| compound | space group | theory | remark | result |
|---|---|---|---|---|
| TiNb$_3$Co$_4$Cu$_2$ | Amm2 | HSE06 | - | conventional cell volume 272.2 Å³; number of formula units Z 2 |
| Pb$_2$LaNbO$_6$ | C2/m | GGA-PBE | - | volume of the unit cell (20 atoms) 317.2 Å³; volume per atom 15.86 Å³ |
| BeCdSe$_2$ | Pmc2$_1$ | PET-OMat-S (machine-learned potential) | - | cell volume 183.3 Å³; number of atoms in the cell 8 |
| CsRbCdPb | P2$_1$/m | r²SCAN | - | conventional cell volume 363.6 Å³; number of atoms in the cell 8 |
| CsNaHfBr$_6$ | P$\bar{3}$1c | r2SCAN+rVV10 | - | volume of the unit cell (18 atoms) 704.7 Å³ |
| Tl$_2$Pb$_3$Se$_4$ | P$\bar{3}$m1 | r²SCAN | - | cell volume 275.9 Å³; number of atoms in the cell 9 |
| Mg$_2$Hg$_2$ZnCd$_3$S$_8$ | Pm | HSE06 | - | cell volume (16 atoms) 386.8 Å³ |
| In$_7$P$_3$Sb$_4$ | Imm2 | PBEsol+D3(BJ) | - | cell volume 838.9 Å³; number of formula units Z 2 |
| TmPdPtSn | F-43m | GGA-PBE | - | unit cell volume (16 atoms) 307.7 Å³; volume per atom 19.23 Å³ |
| K$_2$HfAs$_2$O$_6$ | R$\bar{3}$m | r²SCAN | - | cell volume (hexagonal axes, 33 atoms) 514.8 Å³ |
| SrCuSi | P6$_3$/mmc | PET-OMat-S (machine-learned potential) | - | volume of the conventional unit cell (6 atoms) 136.9 Å³ |
| Os2O5 | C2/m | TM | - | unit cell volume 182.0 Å³; number of atoms in the cell 14 |
| LaYSi$_2$O$_7$ | C2 | GGA-PBEsol | - | conventional cell volume (Z = 2) 300.1 Å³ |
| SrMgSn$_2$Se$_4$ | P2/m | GGA-PBEsol | - | unit cell volume (8 atoms) 209.3 Å³; volume per atom 26.16 Å³ |
| MnNiPdSe$_6$ | P312 | rev-vdW-DF2 | not the ground state | cell volume (9 atoms) 173.3 Å³ |
| Al$_8$P$_7$As | Fmm2 | GGA-PBEsol | - | cell volume V (64 atoms) 1328 Å³; volume per atom 20.76 Å³ |
| MoCr4Al | F-43m | GGA-PBEsol | - | conventional cell volume 299.5 Å³; number of atoms in the cell 24 |
| FePtSb$_6$ | C2/m | PET-OMat-S (machine-learned potential) | - | volume of the conventional unit cell 805.6 Å³; number of atoms in the cell 32 |
| PaOF$_3$ | C2/m | r2SCAN+rVV10 | - | unit cell volume 281.8 Å³; number of formula units Z 4 |
| CaO | P6$_3$/mmc | MS0 | - | cell volume (4 atoms) 56.28 Å³ |
| body-centered cubic Na | - | GGA-PBEsol | - | unit-cell volume 72.68 Å³; number of atoms in the cell 2 |
| CaLu$_2$O$_4$ | Pnma | r2SCAN+rVV10 | - | cell volume V 363.2 Å³; number of formula units Z 4 |
| TiRhAs | F$\bar{4}$3m | r²SCAN | - | unit cell volume 201.3 Å³; number of atoms in the cell 12 |
| ZnTe | P6$_4$22 | bond-order (force field) | doubtful: it relaxed to a cell whose proportions differ from the given one's by over 8% | unit cell volume 147.8 Å³; number of atoms in the cell 6 |